First-principles data

formula; space group; theory; result
In2Au2Fe; P-3m1, #164; PET-OMat-S (machine-learned potential); cell volume V (Z = 1) 103.3 Å³
Au3K3Sb2; R-3m, #166; r2SCAN; cell volume V (hexagonal axes, 24 atoms) 733.4 Å³
GaScYN3; Imm2, #44; PET-OMat-S (machine-learned potential); "cell volume V 146.2 Å³; number of formula units Z 2; volume per atom 12.18 Å³"
orthorhombic lanthanum gallate; Pnma, #62; r2SCAN+rVV10; "cell volume V 234.2 Å³; number of formula units Z 4"
Ir8Cu4Te15; P3m1, #156; r2SCAN+rVV10; "cell volume V 617.8 Å³; number of atoms in the cell 27"
In4PAs2Sb; I-4, #82; r2SCAN; "cell volume V 469.4 Å³; number of formula units Z 2; volume per atom 29.34 Å³"
GST124 (GeSb2Te4); I-4m2, #119; PBE; "cell volume V 453.5 Å³; number of atoms in the cell 14"
NbScNi2O6; P4/nmm, #129; r2SCAN+U; cell volume V (20 atoms) 275.2 Å³